Formula & Symmetry & System & Method & Remark & Result \\
\hline
Al4RuLaSi2 & P4/mmm, no. 123 & - & r2SCAN & - & elastic shear modulus 58 GPa; elastic modulus (E) 148 GPa \\
GaNb3P6O24 & R3, no. 146 & - & r2SCAN & without LO-TO splitting & highest phonon wavenumber at q = 0 (without LO–TO splitting) 1304 cm^-1 \\
ZrNaS2 & R-3m, no. 166 & - & PET-OMat-S (machine-learned potential) & - & formation enthalpy -1.52 eV atom⁻¹ \\
Fe5VZr4 & P4/mmm, no. 123 & - & r2SCAN & - & electric field gradient (EFG) Vzz at vanadium nuclei -0.91 ×10²¹ V/m²; ηQ(V) 0.00; magnitude of the V quadrupole coupling constant 1.14 MHz; maximum vanadium nuclear quadrupole resonance (NQR) frequency 0.245 MHz \\
UCaLiBr6 & P-31c, no. 163 & - & r2SCAN+U & - & magnitude of the U spin magnetic moment with spin-orbit coupling 2.68 μB; net spin moment with SOC 2.90 μB per formula unit \\
Sn2GaSc & P4/mmm, no. 123 & - & r2SCAN & - & shortest Sc–Ga bond length 3.12 angstrom; nearest-neighbour Sn–Sn distance 3.12 angstrom \\
CuNbO$_3$ & #14 & substitutional holmium on the copper site, optimal growth conditions for forming the defect & r2SCAN with HSE06 band edges & further charges may be stable & defect formation energy at the valence band maximum (q = 0) 3.12 eV \\
HgMgS2 & P-4m2, no. 115 & - & r2SCAN & - & magnetic moment per atom 0.00 μB per atom \\
PdCoO2(01-12) deposited on Bi2O3(010) & - & - & r2SCAN+rVV10 & - & shortest interatomic distance across the interface 1.99 angstrom; dipole potential step across the interface 1.20 eV \\
Pa-3 PtP2(100) on Pbcm CaNb2O4(100) & - & - & r2SCAN+rVV10 & - & work of separation per unit area 1.52 J m⁻²; shortest interatomic distance across the interface 2.52 angstrom; dipole potential step across the interface 1.57 eV \\
PaRbCl5 & C2/c, no. 15 & - & r2SCAN+rVV10 & - & DOS effective mass md* of the conduction band 16 m0; effective density of states in the conduction band at 300 K 1.6e+21 cm^-3; energy of the next same-spin conduction band above the lowest conduction band 0.11 eV; hole density-of-states effective mass 28 m0; effective density of states in the valence band at 300 K 3.8e+21 cm^-3; VB1–VB2 splitting in the spin channel of the VBM 2.79 eV \\
ZrMg6Y & P-6m2, no. 187 & - & r2SCAN & - & average volume of yttrium atoms by Bader partitioning 22.9 Å³; average volume of magnesium atoms by Bader partitioning 15.9 Å³; average volume of zirconium atoms by Bader partitioning 67.2 Å³ \\
Cu3Pd & P63/mmc, no. 194 & - & mBEEF & - & formation enthalpy -0.10 eV atom⁻¹ \\
ZnMg3O4 & Cm, no. 8 & (0 1 0)-oriented surface, top layer ZnMg3O4, then ZnMg3O4, from the bulk band edges & HSE06 & - & surface ionization potential (IP) 6.66 eV \\
In2RuLi & Fm-3m, no. 225 & - & PBEsol & - & lowest q = 0 optical phonon frequency ν_opt (minus sign if imaginary) 147.0 cm^-1; λe-ph 0.307; average distance an electron travels between collisions at 300 K 10.41 nm \\
Sr6Pd3Pt & P21/m & - & r2SCAN & - & average volume per atom 32.9 Å3/atom \\
Ti3ScSb2P2 & P3m1, no. 156 & - & PET-OMat-S (machine-learned potential) & - & Voigt–Reuss–Hill shear modulus 59.87 GPa; VRH-averaged elastic modulus E 150.6 GPa; C11 157.3 GPa; C12 64.96 GPa; C13 79.99 GPa; C33 170.6 GPa \\
MgMnTe2 & P-4m2 & at 300 K & r2SCAN+rVV10 & - & frequency at 50% cumulative lattice thermal conductivity for 100 nm grains 42 cm^-1; frequency at 90% cumulative lattice thermal conductivity for 100 nm grains 84 cm^-1 \\
Li2Ge2Te3 & C2/m, no. 12 & - & PBEsol & - & threshold energy for strong absorption (10 per micrometer) 1.103 eV; 589 nm reflectivity 51.32 %; index of refraction n for 589 nm light 3.348; extinction coefficient k at 589 nm 2.933; index of refraction n for 193 nm light 1.363; extinction coefficient k at 193 nm 1.871 \\
hafnium tungstate & P213, no. 198 & (1 0 0)-oriented surface, top layer 2 O, then O and W, from the bulk band edges & r2SCAN & - & surface ionization potential (IP) 9.37 eV \\
InRhNiHf & F-43m, no. 216 & - & r2SCAN & - & number of electrons in occupied 5s states per In atom 1.1; DOS-weighted average of E − EF over occupied In 5s states -6.90 eV; number of electrons in occupied 5p states per In atom 2.5; DOS-weighted average of E − EF over occupied In 5p states -3.46 eV \\
1L h-BN/Td-MoTe2 & - & - & r2SCAN+rVV10 & - & unrelaxed work of separation W_sep 0.257 J m⁻²; out-of-plane spacing between the 2D layer and the electrode 3.502 angstrom; contact work function 4.698 eV; sheet-induced vacuum level shift -0.188 eV \\
Mn3Se2S2 & P-1, no. 2 & - & r2SCAN & - & normalized volume derivative of the magnetic moment, (V/M)(dM/dV) 0.28; modulus of hydrostatic compression 45.8 GPa \\
Cu2Bi3I2 & R-3m & - & vdW-DF-cx & - & density 7.79 g/cm³; energy above the lowest-energy combination of other phases 264 meV/atom; density of states at the Fermi energy 0.60 per eV per atom \\